formula & space group & functional & result \\
\hline
RbCdAs & P63/mmc & r2SCAN+rVV10 & unit cell volume (Z = 2) 188.7 Å³ \\
CuSnBi & F-43m & HSE06 & conventional cell volume (Z = 4) 294.0 Å³; volume per atom 24.50 Å³ \\
rock-salt TaC & - & PBEsol & volume of the unit cell 87.57 Å³; number of formula units Z 4; volume per atom 10.95 Å³ \\
Cs2Pb2PaS6 & C2/m & r2SCAN+rVV10 & volume of the unit cell 713.9 Å³; number of formula units Z 2; volume per atom 32.45 Å³ \\
Hg8GaGe2AsTe16 & P-4 & r2SCAN+rVV10 & conventional cell volume 909.2 Å³; number of formula units Z 1 \\
LaCrOSe2 & Pnma & PBE & cell volume V (20 atoms) 392.2 Å³; volume per atom 19.61 Å³ \\
Zn4TeO3 & P-43m & PBEsol & conventional cell volume (8 atoms) 120.3 Å³; volume per atom 15.03 Å³ \\
HfTi3NbN5 & Imm2 & r2SCAN & volume of the unit cell (Z = 2) 204.7 Å³; volume per atom 10.24 Å³ \\
Cd2Hg2ZnS5 & Imm2 & PET-OMat-S (machine-learned potential) & unit cell volume (20 atoms) 503.5 Å³ \\
PbSi2C2Sn & P3m1 & rev-vdW-DF2 & unit cell volume (Z = 2) 200.2 Å³ \\
W2MoO9 & P-3m1 & PBE & unit-cell volume 168.4 Å³; number of atoms in the cell 12 \\
Mn4FeCoAs4 & I222 & r2SCAN & unit cell volume (Z = 2) 381.6 Å³ \\